Calculated properties

According to r²SCAN+rVV10, La4BiAsS2 in P2/m has a modulus of rigidity of 40.3 GPa, an E-modulus of 102 GPa, a Poisson's ratio of 0.26, a density ρ of 6.48 g/cm³, a hydrostatic bulk modulus of 71.8 GPa and a universal anisotropy index A^U of 1.5.
At the r²SCAN level, Ni2Cu in P-3m1 shows a modulus of rigidity of 85 GPa.
At the r²SCAN+rVV10 level, K2AgIrCl6 in R-3 shows an electric field gradient V_zz at Cl of 20.6 ×10²¹ V/m², a Cl quadrupolar asymmetry parameter η_Q of 0.03, a Cl NQCC (absolute value) of 40.6 MHz and a highest Cl NQR frequency of 20.3 MHz.
According to HSE, Li3CuFe3O8 in R-3m has a largest sphere-integrated Fe moment magnitude of 4.00 μB, a largest sphere-integrated Cu moment magnitude of 0.82 μB and a largest sphere-integrated O moment magnitude of 0.34 μB.
At the r²SCAN level, Zr3FeN in Cmcm shows a magnetic moment of 0.00 μB/atom.
At the r²SCAN level, Y3Ni6Ga2 in Im-3m shows an electric field gradient V_zz at Y of 4.92 ×10²¹ V/m², an Y quadrupolar asymmetry parameter η_Q of 0.00, an electric field gradient V_zz at Ni of -2.85 ×10²¹ V/m², a Ni quadrupolar asymmetry parameter η_Q of 0.01, a Ni NQCC (absolute value) of 11.2 MHz and a highest Ni NQR frequency of 5.58 MHz.
At the PET-OMAD-S+D3(BJ) (machine-learned potential) level, ordered In0.5Al0.5P0.5As0.5 in P3m1 (-1.5% uniaxial strain parallel to [1-100]) shows a volume per atom of 23.2 A^3/atom.
At the r²SCAN+rVV10 level, a-IGZO (In:Zn:Ga = 47:30:23) (remark: a learned potential made the glass) shows a density ρ of 6.21 g/cm³.
At the HSE06 with spin–orbit coupling level, negative charge carriers (e⁻) in IrBiAs in P2_1/c shows a Seebeck coefficient S at T = 600 K and doping concentration 1e+18 cm⁻³ of -55 uV/K, a Seebeck coefficient S at T = 600 K and doping concentration 1e+19 cm⁻³ of -291 uV/K, a Seebeck coefficient S at T = 600 K and doping concentration 1e+20 cm⁻³ of -144 uV/K and a Seebeck coefficient S at T = 600 K and doping concentration 1e+21 cm⁻³ of -68 uV/K.
According to r²SCAN, TlSrAlF6 in Imma has a ⟨V_Bader⟩(Tl) of 31.3 Å3, a ⟨V_Bader⟩(Sr) of 16.6 Å3, a ⟨V_Bader⟩(Al) of 3.0 Å3 and a ⟨V_Bader⟩(F) of 15.2 Å3.
At the r²SCAN+U level, ordered Ba0.5Sr0.5Fe2O4 in P-31m shows a spacing between the uppermost valence band and the next one of like spin of 0.01 eV.
At the r²SCAN+rVV10 shifted to the HSE06 gap level, LiPuBr5 in C2/c shows a computed energy difference ΔE (absorption onset minus band gap) of 0.07 eV, a direct-transition absorption onset at α = 10 × 10⁴ cm⁻¹ of 2.46 eV, a direct contribution to the absorption coefficient at 589 nm of 3.6 per μm and an ideal solar cell efficiency for a 0.5 μm thick absorber with direct absorption only of 22.0 %.
At the r²SCAN level, La2Ru3PtGe4 in P-4m2 shows a resistivity–mean free path product along the worst axis of 27.6 ×10⁻¹⁶ Ω m².
At the r²SCAN+rVV10 level, K7TaAs4 in Pmn21 shows an electron band mass of 2.40 m0.
At the HISS level, LiNi2Si in Fm-3m shows a computed band gap of 0.00 eV.
At the HISS level, Rh2ZnAl in Fm-3m (+2% strain along [001], no Poisson relaxation) (remark: without LO-TO splitting) shows a highest phonon wavenumber at q = 0 (without LO–TO splitting) of 296 cm-1.
According to r²SCAN+U, Cs3CrF7 in Pbam has a Curie temperature of 0.45 K, a T_MF of 0.64 K, a Curie-Weiss temperature θ_CW of 0.64 K, a magnon bandwidth of 0.32 meV, a spin-wave stiffness coefficient of 0.98 meV Å² and an exchange stiffness of 0.00 pJ/m.
At the r²SCAN level, Sr2Ca6IrPd in Fm-3m shows a minimum calcium–iridium bond distance d_min of 2.80 angstrom, a minimum calcium–palladium bond distance d_min of 2.90 angstrom and a minimum strontium–calcium bond distance d_min of 4.03 angstrom.
According to r²SCAN+rVV10, La8Sb5Se in I-4 has a formation energy of -1.41 eV per atom.
At the r²SCAN level, Cr5Mn in Cmmm shows a logarithmic volume derivative of the magnetic moment of 1.69 and a hydrostatic bulk modulus of 70.7 GPa.
At the HSE level, Ag3Cd in Pm-3m shows a wavenumber of the lowest-lying optical phonon at the Brillouin zone centre (negative if imaginary) of 99.68 cm-1.
According to r²SCAN+rVV10, SrTa3Se6 in P63/mcm has a DOS at E_F with SOC of 0.37 per eV per atom.
At the r²SCAN+rVV10 with HSE06 band edges level, an orthorhombic ScAlO3(001)/zinc-blende ZnTe(110) stack shows a valence band step from ZnTe to ScAlO3 of -2.83 eV and a conduction band step from ZnTe to ScAlO3 of 1.67 eV.
According to r²SCAN+rVV10, K2PdF4 in C2/m has a formation energy of -2.41 eV per atom.
According to r²SCAN, TiPdNi2Ge2 in P4mm has an a-axis lattice constant of 3.662 angstrom, a c-axis length of 6.211 angstrom, a density ρ of 8.314 g/cm³ and a mean nearest-neighbour distance of 2.430 angstrom.
According to r²SCAN, Zn3Ga3Sn in P6_3/mmc has a real part of the dielectric function at 633 nm of -46 and an imaginary part of the dielectric constant at a wavelength of 633 nm of 31.
At the r²SCAN+rVV10 level, francium bromide (FrBr) in Fm-3m shows a ⟨V_Bader⟩(Fr) of 46.3 Å3 and a ⟨V_Bader⟩(Br) of 48.5 Å3.
At the r²SCAN+rVV10 level, Na incorporated on the Ca sublattice in CaLa2Se4 in P2/m (sublattice concentration 1/4) shows a substitutional energy of 3.08 eV.
At the HSE level, BaBF5 in Pmn21 shows a computed min. direct gap of 9.887 eV.
At the r²SCAN level, BaRu4P12 in Im-3 shows a K_0 of 164 GPa.
At the r²SCAN+U level, V4O7F5 in P1 shows an energy above the convex hull of 7 meV atom⁻¹ and a density ρ of 3.40 g/cm³.
According to r²SCAN, at 300 K with vibrations, CsB2C12 in P6/m has a mean atomic volume at T = 300 K (r²SCAN, lattice vibrations included) of 16.24 A^3/atom.